r2SCAN+U+rVV10 predicts that an As2NiO4(100) slab (P42/mbc, tetragonal) has a surface energy per unit area of 0.68 J/m2.

DFT-r2SCAN gives the (0001) surface of Hf2S (P63/mmc) a surface energy per unit area of 1.47 J/m2.

DFT-r2SCAN predicts that an Al2Cs2OSe3(010) slab (P-1, triclinic) has a surface energy per unit area of 0.15 J/m2.

DFT-r2SCAN gives a Ba2Hf3Nb4O15Sr2(100) slab (P21/c, monoclinic) (a different cut) a surface energy per unit area of 1.22 J/m2.